First-principles data

Calculations on monoclinic NaSbP₂S₆ (P2₁/c) with DFT (r2SCAN) yield a nearest-neighbour P–S distance of 1.98 Å, a nearest-neighbour Sb–S distance of 2.60 Å and a nearest-neighbour Na–S distance of 3.00 Å.
Calculations on orthorhombic ordered GaAl₂O₅ (Pnnm) with DFT (r2SCAN) yield a nearest-neighbour O–O distance of 1.45 Å, a nearest-neighbour Al–O distance of 1.73 Å and a nearest-neighbour Ga–O distance of 1.78 Å.
Calculations on modderite (cobalt monoarsenide) with DFT (r2SCAN) yield a nearest-neighbour Co–As distance of 2.30 Å.
With r2SCAN+rVV10, we obtain for monoclinic YRb₄I₇ (C2/m) a nearest-neighbour Y–I distance of 2.99 Å and a nearest-neighbour Rb–I distance of 3.50 Å.